Computed values

Within r2SCAN, La5Ir2In (space group I4/mcm) is found to have an energy above hull of 0.0 meV/atom, a cohesive energy of 5.22 eV/atom, a states at Fermi level of 0.94 per eV per atom, an unenhanced Sommerfeld coefficient of 17.76 mJ/(mol K²), a density of 8.36 g/cm³ and a formation energy with spin-orbit coupling of -0.679 eV/atom.

Within r2SCAN, monoclinic Ti₈Ge₂Sb (space group No. 12) is found to have an energy above hull of 76 meV/atom, a cohesive energy of 4.79 eV/atom, a states at Fermi level of 0.77 per eV per atom, an unenhanced Sommerfeld coefficient of 19.9 mJ/(mol K²), a density of 5.82 g/cm³ and a formation energy with spin-orbit coupling of -0.451 eV/atom.

Y4NiCu3 (space group Pmm2) was studied in r2SCAN, where its energy above hull equals 9 meV/atom, its cohesive energy equals 4.38 eV/atom, its states at Fermi level equals 0.71 per eV per atom, its unenhanced Sommerfeld coefficient equals 13.36 mJ/(mol K²) and its density equals 5.94 g/cm³.

tetragonal Nb₂Te (space group No. 129) was studied in r2SCAN+rVV10, where its energy above hull equals 3 meV/atom, its cohesive energy equals 5.70 eV/atom, its states at Fermi level equals 0.74 per eV per atom, its unenhanced Sommerfeld coefficient equals 5.22 mJ/(mol K²), its density equals 8.03 g/cm³ and its formation energy with spin-orbit coupling equals -0.344 eV/atom.

WNb2S6 (space group P-6m2) was studied in PBEsol+DMFT, where its electronic heat capacity coefficient γ equals 14.733 mJ/(mol K²).

Within PBEsol+DMFT at 600 K with a fixed double counting, orthorhombic Nb₂C (niobium subcarbide) (space group No. 60) is found to have a magnetic ions' share of the states at the poorer edge of the gap by DMFT, taken as 0 if there is no gap or a wide band sets it of 0.00 % and an electronic heat capacity coefficient by DMFT of 3.36 mJ/(mol K²). Experiment gives NbC0.5 (alloy, orthorhombic) a Sommerfeld coefficient of 0.839 mJ/(mol K²).

monoclinic Y₂Pt₂Al₃ (space group No. 12) was studied in r2SCAN, where its energy above hull equals 67 meV/atom, its cohesive energy equals 5.42 eV/atom, its states at Fermi level equals 0.52 per eV per atom, its unenhanced Sommerfeld coefficient equals 8.68 mJ/(mol K²), its density equals 7.91 g/cm³ and its formation energy with spin-orbit coupling equals -1.076 eV/atom.

orthorhombic CoNi₃Al₃ (space group No. 44) was studied in PBEsol+DMFT, where its electronic heat capacity coefficient γ equals 27.125 mJ/(mol K²).

Within r2SCAN+DMFT at 600 K with a fixed double counting, orthorhombic ErNiSi (space group No. 62) (remark: 4f levels left out) is found to have a magnetic ions' share of the states at the poorer edge of the gap by DMFT, taken as 0 if there is no gap or a wide band sets it of 0.00 % and an electronic heat capacity coefficient by DMFT of 4.38 mJ/(mol K²).

Within PBEsol+DMFT, cubic HfTaNbAu (space group No. 216) is found to have an electronic heat capacity coefficient γ of 8.748 mJ/(mol K²).

Within r2SCAN, Bi2B8O15 (space group P21) is found to have an isochoric heat capacity (50 K) of 72 J/(mol K), an isochoric heat capacity (100 K) of 145 J/(mol K), an isochoric heat capacity (200 K) of 255 J/(mol K), an isochoric heat capacity (298 K) of 340 J/(mol K), an isochoric heat capacity (600 K) of 497 J/(mol K) and an isochoric heat capacity (1000 K) of 568 J/(mol K).

Within r2SCAN+U, trigonal Sr₃Mn₂MoO₉ (space group No. 164) is found to have an energy above hull of 9 meV/atom, a states at Fermi level of 0.03 per eV per atom, an unenhanced Sommerfeld coefficient of 1.1 mJ/(mol K²) and a density of 5.56 g/cm³.